Calculated properties

Q: What does PET-OMat-S (machine-learned potential) give for B5PAs3Sb (R3m, #160)?
A: The lowest optical phonon at the zone centre (negative if imaginary) is 82.46 cm⁻¹, the mean lattice thermal conductivity at 300 K is 192.8 W/(m K), the lattice thermal conductivity across the c axis at 300 K is 252.6 W/(m K) and the mean lattice thermal conductivity at 300 K with a single isotope of each element is 212.7 W/(m K).

Task: estimate the r²SCAN+rVV10 result for the (110) surface of realgar (As4S4) (P21/c).
Answer: surface energy 0.19 J/m2

Q: What does G₀W₀@r²SCAN (with r²SCAN's spin-orbit coupling added) give for KInP2 (P21, #4)?
A: The theoretical least direct gap by G0W0 with spin-orbit coupling is 2.60 eV and the theoretical excess of the least direct gap over the band gap by G0W0 with spin-orbit coupling is 0.58 eV.

Q: What does PBEsol give for Co4AgNiAl2 (Cmmm, #65)?
A: The theoretical band gap is 0.00 eV.

Task: estimate the r2SCAN result for HoOsB2 (Pnma, #62).
Answer: plasma frequency 1.88 eV, rms Fermi velocity 2.17 ×10⁵ m/s, resistivity times mean free path 32.5 ×10⁻¹⁶ Ω m², lowest plasma frequency 1.70 eV, highest plasma frequency 2.06 eV and resistivity times mean free path along best axis 28.7 ×10⁻¹⁶ Ω m²

Q: What does PET-OMat-S (machine-learned potential) give for Ca6ZrS8 (Fm-3m, #225)?
A: The volume is 24.4 Å³/atom.

Q: What does r2SCAN give for La4Cu5Sb8 (P4mm, #99)?
A: The volume is 24.2 Å³/atom.

Task: estimate the r²SCAN+U result for Mn2V3W(PO4)6 (P1).
Answer: net moment 0.00 μB/atom

Q: What does r²SCAN+rVV10 with HSE06 band edges give for P3121 AlAsO4(01-12) on P2/c InNbO4(010)?
A: The conduction offset (film less substrate) is 1.31 eV.

Task: estimate the r²SCAN+rVV10 with HSE06 band edges result for CoPt(101) on top of CaMg2Bi2(0001) (remark: this method failed a lab check: a barrier's change between two metals on one substrate).
Answer: electron barrier 0.512 eV

Task: estimate the r²SCAN+U result for Na2CoU2(C2O4)6·4H2O (P-1, #2).
Answer: nearest neighbours (H–O) 0.97 Å, nearest neighbours (C–O) 1.23 Å, nearest neighbours (Co–O) 2.08 Å, nearest neighbours (Na–O) 2.32 Å and nearest neighbours (U–O) 2.37 Å

Q: What does r²SCAN+U give for Ag2PbNpBr8 (P-1, #2)?
A: The net moment is 0.25 μB/atom.